Calculated properties

Within r2SCAN, orthorhombic barium orthosilicate(001) (top layer Ba, then 2 O) is found to have a surface energy of 0.66 J m⁻².

Within r²SCAN+rVV10 with HSE06 band edges, rhombohedral MoS$_2$ (0001) on top of Ag$_2$SiS$_3$ (10$\bar{1}$) is found to have a hole barrier from the film into the substrate of 0.32 eV and an electron barrier from the substrate into the film of -0.78 eV.

Within r2SCAN, tetragonal Ir$_2$OsTa (#123) is found to have a compression modulus of 354 GPa.

Holes in BaSrTe2 (R-3m) was studied in r²SCAN+SOC, where its maximum power factor per unit relaxation time (PF/τ) at 300 K equals 5.9 ×10¹⁰ W/(m K² s), its maximum power factor per unit relaxation time (PF/τ) at 600 K equals 16 ×10¹⁰ W/(m K² s) and its maximum power factor per unit relaxation time (PF/τ) at 900 K equals 30 ×10¹⁰ W/(m K² s).

Within r2SCAN, monoclinic Ge$_4$Hf$_4$O$_{20}$PbSr$_3$ (#5) is found to have a compression modulus of 111 GPa.

tetragonal Ge$_4$InSr$_2$Zn$_3$ (#115) was studied in r2SCAN, where its principal component of the electric field gradient at the strontium site equals 1.57 ×10²¹ V/m², its Sr quadrupolar asymmetry parameter η$_Q$ equals 0.44, its Sr quadrupolar coupling constant C$_Q$ (absolute value) equals 11.6 MHz, its position of the highest-frequency peak in the strontium NQR spectrum equals 1.90 MHz, its principal component of the electric field gradient at the indium site equals -6.21 ×10²¹ V/m² and its In quadrupolar asymmetry parameter η$_Q$ equals 0.00.

Within MACE-MPA-0 (machine-learned potential), orthorhombic Cu$_3$MnNiPd$_4$ (#42) is found to have a mean atomic volume of 13.7 A^3/atom.

Within r2SCAN, tetragonal HgMgSe$_4$Zn$_2$ (#115) (-4.5% biaxial strain in the (001) plane) is found to have a lowest zone-center optical phonon frequency (negative if imaginary) of 18.91 1/cm.

Within PBEsol, orthorhombic Ir$_7$Pt (#42) (-1.5% uniaxial strain along [001]) is found to have an electronic density of states near the Fermi level (within about 0.2 eV) of 1.210 states/eV per atom, a strain energy of 5.164 meV per atom and a uniaxial stress σ (positive in tension) of -7.924 GPa.

rhombohedral BrCl$_4$Tl$_5$ (#166) was studied in r²SCAN+rVV10, where its avg. Bader charge (Tl) equals 0.72 e, its avg. Bader charge (Br) equals -0.67 e and its avg. Bader charge (Cl) equals -0.73 e.

Within TASK, cubic Br$_6$PoRb$_2$(111) (#225) (6.2 Å film) is found to have an E$_{vac}$ − E$_{CBM}$ of 3.05 eV.

Fe3CoGa (R-3m) was studied in r2SCAN, where its modulus of rigidity equals 75 GPa and its Young's modulus E equals 195 GPa.

LaPTe (P21/m) was studied in r²SCAN+rVV10, where its density of states at the Fermi energy equals 0.26 per eV per atom.

Within r2SCAN, tetragonal MnRuTa$_6$ (#139) (remark: metallic, and in good metals electrons carry most of the heat) is found to have a Pugh ratio (K/G) of 2.40, a longitudinal sound velocity of 4.80 km s⁻¹, a transverse sound velocity of 2.48 km s⁻¹, an average acoustic velocity of 2.78 km s⁻¹, a θ$_D$ of 325 K and a minimum lattice thermal conductivity of 0.84 W m-1 K-1.

Within r2SCAN, monoclinic As$_4$NiPd$_3$Zr$_3$ (#6) is found to have an elastic stiffness constant C$_{11}$ of 186 GPa, an elastic stiffness constant C$_{12}$ of 102 GPa, an elastic stiffness constant C$_{13}$ of 91.1 GPa, an elastic stiffness constant C$_{22}$ of 201 GPa, an elastic stiffness constant C$_{23}$ of 106 GPa and an elastic stiffness constant C$_{33}$ of 244 GPa.

The (001) surface of Ca7AlRu16O48 (Cm) was studied in r2SCAN (remark: may be polar), where its surface energy equals 0.75 J m⁻².

orthorhombic As$_8$Ga$_5$InLi$_2$Zn$_2$(118) (#25) was studied in PBEsol, where its surface energy equals 0.62 J m⁻².

Within rVV10, TiSeTe (C2/m) (on the lattice of HfSeTe) is found to have a lowest zone-center optical phonon frequency (negative if imaginary) of 59.05 1/cm.

Within r²SCAN+U, CaV2O4 (P21/c) is found to have a vibrational free energy at 50 K of 69 meV per atom, a vibrational free energy at 100 K of 68 meV per atom, a vibrational free energy at 200 K of 62 meV per atom, a vibrational free energy at 298 K of 49 meV per atom, a vibrational free energy at 600 K of -26 meV per atom and a vibrational free energy at 1000 K of -182 meV per atom.

Within r2SCAN, Sb migration by the interstitial mechanism in ZnTe (zinc-blende, charge -1) (remark: The final single points moved r2SCAN's barrier by +0.14 eV, so it depends on the k-points, or on which electronic state a run finds; this method missed its lab check) is found to have a migration energy barrier for 3D percolation of 0.55 eV.

tetragonal InPd$_2$Ta (#123) (on the lattice of ZrPd2In) was studied in HSE12s, where its theoretical band gap E$_g$ equals 0.00 eV.

monoclinic CsKMgPb (#11) was studied in SCAN, where its mean atomic volume equals 43.9 A^3/atom.

Within r²SCAN, at 300 K with vibrations, tetragonal Cu$_2$Si$_2$Th (#139) is found to have a r2SCAN volume at 300 K including vibrational effects of 16.72 A^3/atom.

the a-Ta$_{0.8}$Sn$_{0.2}$O$_{2.4}$/WSe$_2$ monolayer insulator-semiconductor interface was studied in dielectric-dependent PBE0 (remark: a learned potential made the glass; this method failed its lab check), where its theoretical E$_g$ of the dielectric equals 5.524 eV.